Calculated properties

At the r2SCAN+rVV10 level, Ni7AuGa16S32 (C2/m) shows a magnetic moment of 0.00 μB/formula unit. According to r2SCAN, Sr₄AlSn₅O₁₆ (strontium aluminum tin oxide) (Cm) (remark: the magnetic order is undecided) has a magnetic moment of 1.00 μB/formula unit. According to r2SCAN+rVV10, Pr₂Cd₃Sb₄ (praseodymium cadmium antimonide) (I4/mmm) (remark: 4f moments left out) has a total magnetic moment of 0.00 μB/formula unit. At the r2SCAN level, intermetallic ScHfAl (Cmmm) (remark: the magnetic order is undecided) shows a net magnetic moment of 0.00 μB per formula unit. At the r2SCAN level, PaTaN₃ (protactinium tantalum nitride) (Cmcm) shows a magnetic moment per formula unit of 0.00 μB. At the r2SCAN+rVV10 level, Gd₂MoO₆ (gadolinium molybdenum oxide) (Ccce) shows a net moment per formula unit of 0.00 μB. According to HSE06, Bi2ZnTiO6 (R3) has a magnetic moment of 0.00 μB per formula unit. At the r2SCAN+rVV10 level, CsHSO₄·H₂O (P1) shows a total magnetic moment of 0.00 μB per formula unit.